Calculated properties

Formula  Symmetry  Method  Result
C7H14Ag2N4S2  No. 2  r2SCAN+SOC  energy separation of the spin-split valence bands 0.00 meV; valence-band spin-splitting coefficient α 0.00 eV Å; energy separation of the spin-split conduction bands 0.00 meV; spin-splitting coefficient αCB 0.00 eV Å
K2PdH2F8  No. 14  r2SCAN+SOC  energy separation of the spin-split valence bands 0.00 meV; valence-band spin-splitting coefficient α 0.00 eV Å; energy separation of the spin-split conduction bands 0.00 meV; spin-splitting coefficient αCB 0.00 eV Å
YAt2Br  No. 12  r2SCAN+SOC  energy separation of the spin-split valence bands 0.00 meV; valence-band spin-splitting coefficient α 0.00 eV Å; energy separation of the spin-split conduction bands 0.00 meV; spin-splitting coefficient αCB 0.00 eV Å
SrIn2O4  Fd-3m  r2SCAN+SOC  energy separation of the spin-split valence bands 0.00 meV; valence-band spin-splitting coefficient α 0.00 eV Å; energy separation of the spin-split conduction bands 0.00 meV; spin-splitting coefficient αCB 0.00 eV Å
beta′-molybdenum trioxide  -  r2SCAN+SOC  energy separation of the spin-split valence bands 0.00 meV; valence-band spin-splitting coefficient α 0.00 eV Å; energy separation of the spin-split conduction bands 0.00 meV; spin-splitting coefficient αCB 0.00 eV Å
C5H13ClN2O2S  No. 11  r2SCAN+SOC  energy separation of the spin-split valence bands 0.00 meV; valence-band spin-splitting coefficient α 0.00 eV Å; energy separation of the spin-split conduction bands 0.00 meV; spin-splitting coefficient αCB 0.00 eV Å
Ti2NiOsSb2  I-42d  r2SCAN+SOC  energy separation of the spin-split valence bands 0.00 meV; energy separation of the spin-split conduction bands 0.00 meV
Y4AgBiS8  No. 160  r2SCAN+SOC  energy separation of the spin-split valence bands 6 meV; energy separation of the spin-split conduction bands 43 meV; spin-splitting coefficient αCB 0.57 eV Å
CaCePa2O8  I-4m2  r2SCAN+SOC  energy separation of the spin-split valence bands 0.00 meV; energy separation of the spin-split conduction bands 0.00 meV
KBeP  No. 12  r2SCAN+SOC  energy separation of the spin-split valence bands 0.00 meV; valence-band spin-splitting coefficient α 0.00 eV Å; energy separation of the spin-split conduction bands 0.00 meV; spin-splitting coefficient αCB 0.00 eV Å
NaW2O5(AsO4)  No. 19  r2SCAN+SOC  energy separation of the spin-split valence bands 0.00 meV; energy separation of the spin-split conduction bands 0.00 meV; spin-splitting coefficient αCB 0.06 eV Å
Sr2Cu2S3  No. 12  r2SCAN+SOC  energy separation of the spin-split valence bands 0.00 meV; valence-band spin-splitting coefficient α 0.00 eV Å; energy separation of the spin-split conduction bands 0.00 meV; spin-splitting coefficient αCB 0.00 eV Å
C10H13ClN4O3  No. 2  r2SCAN+SOC  energy separation of the spin-split valence bands 0.00 meV; valence-band spin-splitting coefficient α 0.00 eV Å; energy separation of the spin-split conduction bands 0.00 meV; spin-splitting coefficient αCB 0.00 eV Å
ordered Hg0.5Cd0.5At2  No. 115  r2SCAN+SOC  energy separation of the spin-split valence bands 11 meV; valence-band spin-splitting coefficient α 0.74 eV Å; energy separation of the spin-split conduction bands 0.00 meV; spin-splitting coefficient αCB 0.12 eV Å
Cu2GaAsSe4  No. 121  r2SCAN+SOC  energy separation of the spin-split valence bands 7 meV; valence-band spin-splitting coefficient α 0.19 eV Å; energy separation of the spin-split conduction bands 5 meV; spin-splitting coefficient αCB 0.21 eV Å
CsYS4  No. 125  r2SCAN+SOC  energy separation of the spin-split valence bands 0.00 meV; valence-band spin-splitting coefficient α 0.00 eV Å; energy separation of the spin-split conduction bands 0.00 meV; spin-splitting coefficient αCB 0.00 eV Å
InGa2N3  No. 36  r2SCAN+SOC  energy separation of the spin-split valence bands 0.00 meV; energy separation of the spin-split conduction bands 0.00 meV
ordered In0.25Al0.75Te  No. 186  r2SCAN+SOC  energy separation of the spin-split valence bands 11 meV; valence-band spin-splitting coefficient α 0.24 eV Å; energy separation of the spin-split conduction bands 5 meV; spin-splitting coefficient αCB 0.40 eV Å
Y4N2Te3  No. 12  r2SCAN+SOC  energy separation of the spin-split valence bands 0.00 meV; valence-band spin-splitting coefficient α 0.00 eV Å; energy separation of the spin-split conduction bands 0.00 meV; spin-splitting coefficient αCB 0.00 eV Å
CaLaAgSe3  No. 11  r2SCAN+SOC  energy separation of the spin-split valence bands 0.00 meV; valence-band spin-splitting coefficient α 0.00 eV Å; energy separation of the spin-split conduction bands 0.00 meV; spin-splitting coefficient αCB 0.00 eV Å
Rb2CuBr7  No. 139  r2SCAN+SOC  energy separation of the spin-split valence bands 0.00 meV; valence-band spin-splitting coefficient α 0.00 eV Å; energy separation of the spin-split conduction bands 0.00 meV; spin-splitting coefficient αCB 0.00 eV Å
Ag2SnSe2S  No. 36  r2SCAN+SOC  energy separation of the spin-split valence bands 10 meV; valence-band spin-splitting coefficient α 0.06 eV Å; energy separation of the spin-split conduction bands 5 meV; spin-splitting coefficient αCB 0.44 eV Å
Y3BiS6  No. 148  r2SCAN+SOC  energy separation of the spin-split valence bands 0.00 meV; valence-band spin-splitting coefficient α 0.00 eV Å; energy separation of the spin-split conduction bands 0.00 meV; spin-splitting coefficient αCB 0.00 eV Å
K2HgBr4  Pbam  r2SCAN+SOC  energy separation of the spin-split valence bands 0.00 meV; valence-band spin-splitting coefficient α 0.00 eV Å; energy separation of the spin-split conduction bands 0.00 meV; spin-splitting coefficient αCB 0.00 eV Å